Computed values

tetragonal Rh₈Sn [I4/mmm] / DFT-r2SCAN / absorption cross section per unit volume of a small sphere in water from 400 to 700 nm: 9.2 μm²/μm³ / absorption cross section per unit volume of a small sphere in water from 700 to 1350 nm: 2.1 μm²/μm³
hexagonal HfZr₂ [P6/mmm], (112̄1) surface / DFT-r2SCAN / E_surf: 2.03 J/m²
Li2CaGeO4 [I-42m], at 300 K / DFT-r2SCAN / frequency at which the normalised accumulated lattice thermal conductivity for 100 nm crystallites reaches 50%: 116 cm⁻¹ / frequency at which the normalised accumulated lattice thermal conductivity for 100 nm crystallites reaches 90%: 331 cm⁻¹
rhombohedral ordered In₀.₈Ga₀.₂Sb [R3̄m], under an applied pressure of 3 GPa / DFT-PBEsol / DOS within ~0.2 eV of EF: 0.542 states/eV per atom
Y6C2NO3 [C2/m], at 4 GPa / r²SCAN-L / DOS within ~0.4 eV of EF: 0.136 states/eV per atom
orthorhombic TbBiSe₃ [Pnma] / r²SCAN+rVV10 / shear modulus of elasticity: 23 GPa / Young's modulus E: 59 GPa
Sr2ZnAl3 [Cm] / DFT-r2SCAN / CIELAB lightness: 81 / a* value: -1 / color parameter b*: 1 / CIELAB chroma C*: 1
cubic ZnCo₄S₈ [F4̄3m] / DFT-r2SCAN / mean Bader effective charge QB of Zn: 0.92 e / mean Bader effective charge QB of Co: 0.79 e / mean Bader effective charge QB of S: -0.51 e
SmMoO4Cl [C2/m] / DFT-r2SCAN / highest polar longitudinal optical phonon frequency: 997 cm⁻¹
tetragonal KSrF₄ [I4₁/amd] / DFT-r2SCAN / Vzz(K): 2.11 ×10²¹ V/m² / EFG asymmetry parameter η at the K site: 0.00 / size of the K NMR quadrupolar coupling CQ: 3.08 MHz / K NQR frequency ν_NQR (highest line): 1.54 MHz / Vzz(Sr): 4.96 ×10²¹ V/m² / EFG asymmetry parameter η at the Sr site: 0.00
tetragonal CaZnIn₅ [P4/mmm], Hg on the Zn site (Hg_{Zn}), substituted fraction x = 1/4 / vdW-DF3-opt2 / DOS within ~0.4 eV of EF: 0.433 states/eV per atom
orthorhombic TiNbCr₂N₄ [Pmm2], under an applied pressure of 4.5 GPa / PET-OMat-S (machine-learned potential) / average volume per atom: 9.3 A^3/atom